{"formula": "MnCr2Se4", "sg": "C2/m", "case": "(20-1) surface, ending in Se over Cr, Se and Mn, from the bulk band edges", "xc": "HSE", "surface electron affinity [eV]": 4.51}
{"formula": "Ta2Co3", "sg": "Fdd2", "xc": "r²SCAN", "states at the Fermi level [per eV per atom]": 0.91}